First-principles data

r2SCAN gives ScPd2InGa2 (P-3m1) a permittivity at 633 nm (ε1) of -9.3 and a permittivity at 633 nm (ε2) of 14.